First-principles data

formula  symmetry  case  method  (+/0) defect level above the top of the valence band [eV]  (+/0) defect level below the bottom of the conduction band [eV]  (0/-) defect level above the top of the valence band [eV]  (0/-) defect level below the bottom of the conduction band [eV]
Ba2MgAs2  Cmc21  C on As's site, site 4a at 0 0.17 0.71  HSE06  0.09  1.37  0.87  0.60